r2SCAN meta-GGA predicts that triplite LiCu(SO$_4$)F has a mean vibrational wavenumber of the Li sublattice of 288 1/cm, a mean vibrational wavenumber of the Cu sublattice of 199 1/cm, a mean vibrational wavenumber of the S sublattice of 683 1/cm, a mean vibrational wavenumber of the O sublattice of 516 1/cm and a mean vibrational wavenumber of the F sublattice of 282 1/cm.
HSE06 hybrid DFT predicts that Pb$_2$ZrF$_8$ (No. 62) has a computed direct band gap of 6.99 eV, a computed E$_{gap}$ with SO coupling of 6.36 eV and a computed SOC-corrected minimum direct gap of 6.36 eV.